First-principles data

- tetragonal HfCoSi (space group P4/nmm, No. 129): r2SCAN meta-GGA absorption of a small sphere in water (400 to 700 nm) 19 μm²/μm³, absorption of a small sphere in water (700 to 1350 nm) 3.5 μm²/μm³
- Ni4CoFeS8 (space group F-43m): r2SCAN meta-GGA absorption of a small sphere in water (400 to 700 nm) 18 μm²/μm³, absorption of a small sphere in water (700 to 1350 nm) 5.9 μm²/μm³
- tetragonal YMgSn (space group I4/mmm, No. 139): r2SCAN meta-GGA absorption of a small sphere in water (400 to 700 nm) 14 μm²/μm³, absorption of a small sphere in water (700 to 1350 nm) 7.1 μm²/μm³
- orthorhombic BaIn3Ga (space group Cmcm, No. 63): r2SCAN meta-GGA absorption of a small sphere in water (400 to 700 nm) 12 μm²/μm³, absorption of a small sphere in water (700 to 1350 nm) 4.9 μm²/μm³